According to r2SCAN+rVV10, RaTe [Fm-3m] has a cell volume V of 375.4 Å³ and a number of atoms in the cell of 8. According to r²SCAN, hexagonal Mn2Ni3Si3 [P6_3/mcm] has a cell volume V (Z = 2) of 206.6 Å³ and a volume per atom of 12.91 Å³. At the r2SCAN+rVV10 level, rhombohedral NF3·3HF [R-3] shows a unit cell volume (hexagonal axes) of 666.0 Å³, a number of atoms in the cell of 60 and a volume per atom of 11.10 Å³. At the GGA-PBEsol level, monoclinic Pd3NiGe8 [C2] shows a volume of the unit cell of 395.8 Å³ and a number of atoms in the cell of 24. According to r2SCAN+rVV10, trigonal Y3Te2S [P-3m1] has a unit cell volume (Z = 1) of 156.7 Å³ and a volume per atom of 26.12 Å³. According to GGA-PBEsol, TaSi2CGe2 [P3m1] has a volume of the unit cell (6 atoms) of 107.2 Å³. At the GGA-PBE level, tetrataenite (NiFe) shows a volume of the unit cell (2 atoms) of 22.61 Å³ and a volume per atom of 11.30 Å³. According to r²SCAN, CoNiP [Pnma] has a conventional cell volume of 126.7 Å³, a number of formula units Z of 4 and a volume per atom of 10.56 Å³. At the r2SCAN+U+rVV10 level, cubic Na4Fe3Ge3O12Cl [P-43n] shows a unit-cell volume (Z = 2) of 771.9 Å³. At the optB86b-vdW level, Tl3GaS3 [P-1] shows a cell volume (14 atoms) of 375.3 Å³ and a volume per atom of 26.81 Å³. At the r²SCAN level, thiospinel NiCo2S4 shows a unit cell volume of 804.2 Å³, a number of formula units Z of 8 and a volume per atom of 14.36 Å³. At the r²SCAN level, monoclinic SrHf20Se12 [P2_1/m] shows a unit cell volume (66 atoms) of 1453 Å³.